Calculated properties

DFT-r2SCAN run on Y2Cu2O2SeS (P4mm) finished: theoretical smallest direct gap = 1.86 eV